antifluorite Rb2O: theory against experiment

Heat capacity at 300 K
- calculated, DFT (PBEsol): 77.19 J/(K mol Rb2O)
- calculated, DFT (PBE): 78.84 J/(K mol Rb2O)
- measured: 74 J/(mol K) (heat capacity, 298.15 K)

Density
- calculated, HSE06 hybrid DFT: 3.995 g/cm³
- calculated, r²SCANh: 4.07 g/cm³
- calculated, DFT (PBEsol): 4.127 g/cm³
- calculated, r²SCAN+U+rVV10: 4.14 g/cm³
- calculated, r²SCAN+rVV10: 4.14 g/cm³
- calculated, rev-vdW-DF2: 4.03 g/cm³
- calculated, HSE06+D3: 4.31 g/cm³
- calculated, r2SCAN meta-GGA: 4.04 g/cm³
- calculated, DFT (PBE): 3.83 g/cm³
- measured: 4 g/cm³ (cubic, 298 K)
- measured: 4.05 g/cm³ (fluorite, X-ray)

Cohesive energy
- calculated, r2SCAN meta-GGA: 2.5 eV/atom
- calculated, DFT (PBE): 2.45 eV/atom
- calculated, AFQMC on cohesion (with the RPA's size correction): 2.54 eV/atom
- calculated, diffusion Monte Carlo on cohesion (with LDA's fixed nodes): 2.53 eV/atom
- calculated, AFQMC: 2.545 eV/atom
- calculated, r²SCAN+rVV10: 2.63 eV/atom
- calculated, diffusion Monte Carlo, on the r²SCAN+rVV10 structure: 2.54 eV/atom
- calculated, AFQMC, on the r²SCAN+rVV10 structure: 2.54 eV/atom
- measured: 177.8 kcal/mol, or 2.57 eV per atom
- measured: 179.8 kcal/mol, or 2.599 eV per atom
- measured: 2.58 eV per atom (heats of formation)
- measured: 2.56 eV per atom (atomization enthalpy at 298 K, from measured heats, thermochemical cycle)